Calculated properties

| Formula | Space group | System | Functional | Result |
|---|---|---|---|---|
| ZnTaN2 | I41/amd, No. 141 | fixed MgTaN2 cell | HSE06 hybrid DFT | average DOS within approximately ±0.2 eV of the Fermi level 0.168 states/eV per atom |
| CrIrSi2 | P21/c, No. 14 | - | r2SCAN meta-GGA | formation energy -0.44 eV/atom |
| Ba2InGaSe5 | Cmc21, No. 36 | - | r2SCAN+rVV10 | mean onsite force constant of the barium atoms 74 N/m; mean onsite force constant of the indium atoms 99 N/m; mean onsite force constant of the gallium atoms 140 N/m; mean onsite force constant of the selenium atoms 92 N/m |
| MnNi14Ge | P4/mmm, No. 123 | - | r2SCAN meta-GGA | unscreened plasma frequency 4.36 eV; root-mean-square Fermi velocity 2.56 ×10⁵ m/s; ρ·λ 10.1 ×10⁻¹⁶ Ω m²; ħω_p,min 4.32 eV; largest principal plasma frequency 4.37 eV; best-axis ρλ 9.75 ×10⁻¹⁶ Ω m² |